We ran r2SCAN on trigonal Cr2N(10-10) (P-31m, trigonal) (terminated by half a plane of Cr2N, with Cr2N and Cr2N beneath) and found that its E_vac − EF is 3.78 eV. Experiment gives Cr2N (P-31m) a work function of 3.45 eV (film, ion-plasma coating, glow-discharge cleaned, contact potential difference). We ran r2SCAN on the (0001) surface of Sm2Zn6Ge3 (P-62m) (ending in Zn3Ge3 over Sm2Zn3) and found that its E_vac − EF is 4.97 eV. We ran r2SCAN on orthorhombic AlAuEr(100) (Pnma, orthorhombic) (Er-terminated, with Al beneath) and found that its E_vac − EF is 2.72 eV. When the (11-20) surface of Y3Mg3RhPtCu (P-6) (ending in half a plane of Mg over 2 Mg) is calculated with r2SCAN, the E_vac − EF is 3.30 eV. When hexagonal Sn2Ca6Ge(0001) (P-62m, hexagonal) (Ca3Sn2-terminated, with Ca3Ge beneath) is calculated with r2SCAN, the E_vac − EF is 2.91 eV. We ran r2SCAN on tetragonal GaZn4Cu3Ni2(105) (P4/mmm, tetragonal) (spin polarization neglected) and found that its E_vac − EF is 4.82 eV. We ran r2SCAN on trigonal Zr2MgCN2(01-12) (P-3m1, trigonal) and found that its E_vac − EF is 3.50 eV. We ran r2SCAN on orthorhombic CuMnAs(100) (Pnma, orthorhombic) (Mn-terminated, with Cu beneath) and found that its E_vac − EF is 3.22 eV.